Simulation summary

HSE06@PBE run on ordered W0.5Mo0.5Se0.5Te1.5 (P3m1), neutral tellurium vacancy defect (Vac_Te) (site 1 of 3), simulation box of 24 atoms finished: theoretical gap between the highest occupied and lowest unoccupied levels = 0.635 eV
GFN1-xTB (tight binding) run on ordered Si0.125Ge0.875 (P3m1), aluminum at the germanium position (Al_Ge) (site 5 of 7), 1 of 28 replaced finished: theoretical gap between the highest occupied and lowest unoccupied levels = 0.000 eV
DFT (PBEsol) run on ordered In0.5Al0.5P0.5Sb0.5 (P1), silicon at the aluminum position (Si_Al) (site 3 of 3), 1 of 6 replaced finished: theoretical gap between the highest occupied and lowest unoccupied levels = 0.000 eV
DFT (PBE) run on ordered Y2Mg0.5Zn0.5Se4 (I-4m2), antimony at the selenium position (Sb_Se) (next to 1 Mg and 3 Y), 1 of 16 replaced finished: theoretical gap between the highest occupied and lowest unoccupied levels = 0.000 eV
DFT (PBEsol) run on ordered CdS0.25Se0.25Te0.5 (Pm) finished: theoretical gap between the highest occupied and lowest unoccupied levels = 0.075 eV
r2SCAN+D3(BJ) run on ordered In0.4Ga0.4Al0.2As (R3m), neutral arsenic antisite on the gallium site (As_Ga) (site 2 of 2), simulation box of 40 atoms finished: theoretical gap between the highest occupied and lowest unoccupied levels = 0.000 eV
vdW-DF-C09 run on Ge3N4 (I-43d), C substituting for N, 12.5% C finished: theoretical gap between the highest occupied and lowest unoccupied levels = 0.000 eV
rev-vdW-DF2 run on BiSbTe3 (C2/m), phosphorus at the tellurium position (P_Te) (next to 3 Sb), 1 of 18 replaced finished: theoretical gap between the highest occupied and lowest unoccupied levels = 0.000 eV
DFT-LDA run on ordered MoS0.25Se0.75Te (P3m1), antimony at the tellurium position (Sb_Te) (site 3 of 4), 1 of 12 replaced finished: theoretical gap between the highest occupied and lowest unoccupied levels = 0.000 eV
PBE0 run on wurtzite lithium bromide (P63mc), neutral lithium vacancy defect (Vac_Li), simulation box of 36 atoms finished: theoretical gap between the highest occupied and lowest unoccupied levels = 0.000 eV, total magnetic moment per cell = 1 μ_B, maximum atom-resolved spin moment = 0.202 μ_B
SCAN run on zirconium silicon telluride (P4/nmm), neutral silicon vacancy defect (Vac_Si), simulation box of 24 atoms finished: theoretical gap between the highest occupied and lowest unoccupied levels = 0.000 eV
HSE06@PBE run on Ge2SiN4 (Cc), neutral N interstitial, 28-atom cell finished: theoretical gap between the highest occupied and lowest unoccupied levels = 1.530 eV, total magnetic moment per cell = 1 μ_B, maximum atom-resolved spin moment = 0.176 μ_B